Simulation summary

DFT-r2SCAN predicts that Ag6ZnAl in P-6m2 has an Ag-4d N(EF) per eV per Ag atom of 0.047, a Zn-3d N(EF) per eV per Zn atom of 0.004 and an Al-3p N(EF) per eV per Al atom of 0.53.
PET-OMAD-S (machine-learned potential) predicts that rhombohedral LiCaRuGa3 in No. 160 (+1.5% equibiaxial strain in (0001)) has a lowest optical phonon frequency at Γ (imaginary shown as negative) of 102.9 cm⁻¹.
DFT-r2SCAN predicts that tetragonal Sc2MgH2 in No. 139 has a theoretical VBM–CBM gap of 0.00 eV.
Boltzmann equation in PET-MAD, on a structure that the potential relaxed and DFT didn't predicts that orthorhombic KAgCdTe2 in No. 62 (temperature: 300) has an average phonon linewidth-to-frequency ratio at 300 K from the Boltzmann transport equation with a machine-learned interatomic potential of 8.44 %.